Computed values

Within r2SCAN meta-GGA, La₂Au₃ZnSi₄ (P4̄m2) is found to have a CIE 1976 lightness of 77, a CIE 1976 a* coordinate of -1, a b* value of -1 and a chroma C* of 1.

Ti₃Ir₂Ga (P4/mmm) was studied in r2SCAN meta-GGA, where its CIE 1976 lightness equals 79, its CIE 1976 a* coordinate equals -3, its b* value equals 0.00 and its chroma C* equals 3.